DFT results

Sr<sub>11</sub>In<sub>3</sub>Ga<sub>4</sub> (space group Fm-3m) / r²SCAN / 50 K vibrational entropy: 169 J/(mol K) / 100 K vibrational entropy: 403 J/(mol K) / 200 K vibrational entropy: 691 J/(mol K) / 298 K vibrational entropy: 866 J/(mol K) / 600 K vibrational entropy: 1175 J/(mol K) / 1000 K vibrational entropy: 1404 J/(mol K)
Ag2HgI4 (space group I-4) / r2SCAN+rVV10 / 50 K vibrational entropy: 115.5 J/(mol K) / 100 K vibrational entropy: 210.7 J/(mol K) / 200 K vibrational entropy: 324.1 J/(mol K) / 298 K vibrational entropy: 392.7 J/(mol K) / 600 K vibrational entropy: 513.8 J/(mol K) / 1000 K vibrational entropy: 602.7 J/(mol K)
HoScS<sub>3</sub> (space group Pnma) / r²SCAN / 50 K vibrational entropy: 16.0 J/(mol K) / 100 K vibrational entropy: 47.5 J/(mol K) / 200 K vibrational entropy: 106.5 J/(mol K) / 298 K vibrational entropy: 150.0 J/(mol K) / 600 K vibrational entropy: 233.0 J/(mol K) / 1000 K vibrational entropy: 295.5 J/(mol K)
CuHg<sub>2</sub>InS<sub>4</sub> (space group Pmn2<sub>1</sub>) / r²SCAN / 50 K vibrational entropy: 64.0 J/(mol K) / 100 K vibrational entropy: 132.0 J/(mol K) / 200 K vibrational entropy: 236.0 J/(mol K) / 298 K vibrational entropy: 308.0 J/(mol K) / 600 K vibrational entropy: 442.4 J/(mol K) / 1000 K vibrational entropy: 543.2 J/(mol K)
Ba<sub>3</sub>Fe<sub>2</sub>O<sub>5</sub>Te (space group P4/mmm) / r²SCAN / 50 K vibrational entropy: 32 J/(mol K) / 100 K vibrational entropy: 102 J/(mol K) / 200 K vibrational entropy: 226 J/(mol K) / 298 K vibrational entropy: 317 J/(mol K) / 600 K vibrational entropy: 495 J/(mol K) / 1000 K vibrational entropy: 632 J/(mol K)
Li<sub>3</sub>(TeO<sub>3</sub>)(OH) (space group P2<sub>1</sub>/m) / r2SCAN+rVV10 / 50 K vibrational entropy: 11.7 J/(mol K) / 100 K vibrational entropy: 37.8 J/(mol K) / 200 K vibrational entropy: 97.2 J/(mol K) / 298 K vibrational entropy: 153.0 J/(mol K) / 600 K vibrational entropy: 279.0 J/(mol K) / 1000 K vibrational entropy: 383.4 J/(mol K)
A-site-ordered spinel LiFeCr<sub>4</sub>O<sub>8</sub> / r2SCAN+U / 50 K vibrational entropy: 6 J/(mol K) / 100 K vibrational entropy: 28 J/(mol K) / 200 K vibrational entropy: 109 J/(mol K) / 298 K vibrational entropy: 195 J/(mol K) / 600 K vibrational entropy: 398 J/(mol K) / 1000 K vibrational entropy: 566 J/(mol K)
L10 PdZn (space group P4/mmm) / r²SCAN / 50 K vibrational entropy: 7.2 J/(mol K) / 100 K vibrational entropy: 25.0 J/(mol K) / 200 K vibrational entropy: 53.2 J/(mol K) / 298 K vibrational entropy: 71.8 J/(mol K) / 600 K vibrational entropy: 105.8 J/(mol K) / 1000 K vibrational entropy: 131.2 J/(mol K)
Cd2Zn2TeSe3 (space group C2) / r2SCAN+rVV10 / 50 K vibrational entropy: 56.8 J/(mol K) / 100 K vibrational entropy: 135.2 J/(mol K) / 200 K vibrational entropy: 250.4 J/(mol K) / 298 K vibrational entropy: 325.6 J/(mol K) / 600 K vibrational entropy: 462.4 J/(mol K) / 1000 K vibrational entropy: 563.2 J/(mol K)
BaSrGeO4 (space group P212121) / r²SCAN / 50 K vibrational entropy: 18.2 J/(mol K) / 100 K vibrational entropy: 59.5 J/(mol K) / 200 K vibrational entropy: 130.2 J/(mol K) / 298 K vibrational entropy: 182.7 J/(mol K) / 600 K vibrational entropy: 290.5 J/(mol K) / 1000 K vibrational entropy: 376.6 J/(mol K)
KMnAs (space group P4/nmm) / r2SCAN+rVV10 / 50 K vibrational entropy: 10.8 J/(mol K) / 100 K vibrational entropy: 37.8 J/(mol K) / 200 K vibrational entropy: 80.1 J/(mol K) / 298 K vibrational entropy: 108.0 J/(mol K) / 600 K vibrational entropy: 159.3 J/(mol K) / 1000 K vibrational entropy: 197.1 J/(mol K)
Mg<sub>2</sub>InCr<sub>3</sub>S<sub>8</sub> (space group R-3m) / r²SCAN / 50 K vibrational entropy: 21 J/(mol K) / 100 K vibrational entropy: 85 J/(mol K) / 200 K vibrational entropy: 232 J/(mol K) / 298 K vibrational entropy: 347 J/(mol K) / 600 K vibrational entropy: 575 J/(mol K) / 1000 K vibrational entropy: 750 J/(mol K)
lithium metaarsenate (LiAsO3) (space group C2/c) / r²SCAN / 50 K vibrational entropy: 6.0 J/(mol K) / 100 K vibrational entropy: 22.5 J/(mol K) / 200 K vibrational entropy: 59.0 J/(mol K) / 298 K vibrational entropy: 91.0 J/(mol K) / 600 K vibrational entropy: 162.0 J/(mol K) / 1000 K vibrational entropy: 221.5 J/(mol K)
NiCrO(PO4) (space group C2/c) / r2SCAN+U / 50 K vibrational entropy: 4.0 J/(mol K) / 100 K vibrational entropy: 21.6 J/(mol K) / 200 K vibrational entropy: 71.2 J/(mol K) / 298 K vibrational entropy: 118.4 J/(mol K) / 600 K vibrational entropy: 227.2 J/(mol K) / 1000 K vibrational entropy: 320.8 J/(mol K)
ErBi<sub>2</sub>O<sub>4</sub>Br (space group P4/mmm) / r²SCAN / 50 K vibrational entropy: 28.8 J/(mol K) / 100 K vibrational entropy: 80.0 J/(mol K) / 200 K vibrational entropy: 164.8 J/(mol K) / 298 K vibrational entropy: 228.8 J/(mol K) / 600 K vibrational entropy: 356.0 J/(mol K) / 1000 K vibrational entropy: 455.2 J/(mol K)
LaPd<sub>3</sub>S<sub>4</sub> (space group Pm-3n) / r²SCAN / 50 K vibrational entropy: 28.0 J/(mol K) / 100 K vibrational entropy: 84.8 J/(mol K) / 200 K vibrational entropy: 181.6 J/(mol K) / 298 K vibrational entropy: 251.2 J/(mol K) / 600 K vibrational entropy: 384.0 J/(mol K) / 1000 K vibrational entropy: 484.8 J/(mol K)
VOF3 (space group P21/c) / r2SCAN+rVV10 / 50 K vibrational entropy: 11.5 J/(mol K) / 100 K vibrational entropy: 34.5 J/(mol K) / 200 K vibrational entropy: 78.0 J/(mol K) / 298 K vibrational entropy: 112.5 J/(mol K) / 600 K vibrational entropy: 186.0 J/(mol K) / 1000 K vibrational entropy: 246.0 J/(mol K)
cadmium iodide (CdI2) (space group P-3m1) / r2SCAN+rVV10 / 50 K vibrational entropy: 37.8 J/(mol K) / 100 K vibrational entropy: 78.6 J/(mol K) / 200 K vibrational entropy: 126.9 J/(mol K) / 298 K vibrational entropy: 156.3 J/(mol K) / 600 K vibrational entropy: 208.2 J/(mol K) / 1000 K vibrational entropy: 246.3 J/(mol K); vs lab value: CdI2 (CdI2 type, P-3m1): standard entropy = 38.5 cal/(mol K) (298 K)
TbBi<sub>2</sub>O<sub>4</sub>Cl (space group P4/mmm) / r²SCAN / 50 K vibrational entropy: 24.0 J/(mol K) / 100 K vibrational entropy: 72.8 J/(mol K) / 200 K vibrational entropy: 156.0 J/(mol K) / 298 K vibrational entropy: 219.2 J/(mol K) / 600 K vibrational entropy: 347.2 J/(mol K) / 1000 K vibrational entropy: 446.4 J/(mol K)
Ba<sub>3</sub>Nb<sub>2</sub>O<sub>2</sub>(PO<sub>4</sub>)<sub>4</sub> (space group P-1) / r²SCAN / 50 K vibrational entropy: 62 J/(mol K) / 100 K vibrational entropy: 178 J/(mol K) / 200 K vibrational entropy: 383 J/(mol K) / 298 K vibrational entropy: 551 J/(mol K) / 600 K vibrational entropy: 921 J/(mol K) / 1000 K vibrational entropy: 1237 J/(mol K)
CaGaO(BO<sub>3</sub>) (space group Ccc2) / r²SCAN / 50 K vibrational entropy: 8.4 J/(mol K) / 100 K vibrational entropy: 31.5 J/(mol K) / 200 K vibrational entropy: 81.2 J/(mol K) / 298 K vibrational entropy: 123.2 J/(mol K) / 600 K vibrational entropy: 218.4 J/(mol K) / 1000 K vibrational entropy: 299.6 J/(mol K)
BiInS2 (space group R3m) / r2SCAN+rVV10 / 50 K vibrational entropy: 34.0 J/(mol K) / 100 K vibrational entropy: 76.4 J/(mol K) / 200 K vibrational entropy: 135.6 J/(mol K) / 298 K vibrational entropy: 173.2 J/(mol K) / 600 K vibrational entropy: 241.6 J/(mol K) / 1000 K vibrational entropy: 292.0 J/(mol K)
YIn<sub>2</sub>AlS<sub>6</sub> (space group C2/c) / r2SCAN+rVV10 / 50 K vibrational entropy: 38 J/(mol K) / 100 K vibrational entropy: 103 J/(mol K) / 200 K vibrational entropy: 219 J/(mol K) / 298 K vibrational entropy: 304 J/(mol K) / 600 K vibrational entropy: 468 J/(mol K) / 1000 K vibrational entropy: 593 J/(mol K)
PtGeO4 (space group C2/m) / r2SCAN+rVV10 / 50 K vibrational entropy: 6.0 J/(mol K) / 100 K vibrational entropy: 20.4 J/(mol K) / 200 K vibrational entropy: 55.2 J/(mol K) / 298 K vibrational entropy: 90.6 J/(mol K) / 600 K vibrational entropy: 175.8 J/(mol K) / 1000 K vibrational entropy: 247.2 J/(mol K)